Calculated properties

At the GGA-PBE level, LiGd<sub>4</sub>Zn [#123] shows a conventional cell volume of 167.6 Å³ and a number of formula units Z of 1. According to GGA-PBEsol, InMnF<sub>3</sub> [#40] (remark: not the ground state; doubtful: it relaxed to a cell whose proportions differ from the given one's by over 8%) has a conventional cell volume of 360.0 Å³ and a number of atoms in the cell of 20. At the r²SCAN level, MoNi<sub>3</sub> [#166] shows a conventional cell volume (hexagonal axes) of 144.0 Å³ and a number of formula units Z of 3. At the GGA-PBEsol level, Sc<sub>2</sub>GaSi<sub>2</sub> [#127] shows a conventional cell volume of 169.1 Å³ and a number of atoms in the cell of 10. According to MS-PBEl, tricopper antimonide [#139] has a conventional cell volume (8 atoms) of 114.2 Å³. At the r²SCAN level, AgMnTe<sub>2</sub> [#122] shows a conventional cell volume (16 atoms) of 493.4 Å³. According to r²SCAN, SrMg [#221] has a conventional cell volume (Z = 1) of 73.94 Å³. According to DFT-LDA, NiCoO<sub>2</sub> [#166] has a conventional cell volume (hexagonal axes, Z = 3) of 108.7 Å³ and a volume per atom of 9.061 Å³. According to r2SCAN+rVV10, CsHgI3 [C2/m] has a conventional cell volume of 901.6 Å³, a number of atoms in the cell of 20 and a volume per atom of 45.08 Å³. According to HSE, Ga<sub>2</sub>Al<sub>2</sub>PSb<sub>3</sub> [#42] has a conventional cell volume (32 atoms) of 854.1 Å³ and a volume per atom of 26.69 Å³. At the PET-OMAD-S (machine-learned potential) level, Ca<sub>2</sub>NiSbO<sub>6</sub> [#225] shows a conventional cell volume of 457.9 Å³ and a number of atoms in the cell of 40. According to r²SCAN, orthorhombic TbFe6Sn6 [Cmcm] has a conventional cell volume of 910.5 Å³ and a number of formula units Z of 4.